Computed values

r²SCAN+rVV10 run on C4H7BF2N2O2 (P21/c, No. 14) finished: average Bader volume per C atom = 8.3 Å³, average Bader volume per H atom = 5.9 Å³, average Bader volume per B atom = 1.1 Å³, average Bader volume per O atom = 13.6 Å³, average Bader volume per N atom = 12.7 Å³, average Bader volume per F atom = 15.8 Å³